Crystal & Symmetry & Method & Remark & Total spin moment [μB per formula unit] \\
\hline
MgZn4O5 & Cmc21 & r²SCAN & - & 0.00 \\
RuNb8Mo3O32 & P1 & r²SCAN & the magnetic order is undecided & 0.00 \\
half-Heusler ScPtSb & - & r2SCAN+rVV10 & - & 0.00 \\
NiIrZnAl & R3m & r²SCAN & - & 0.00 \\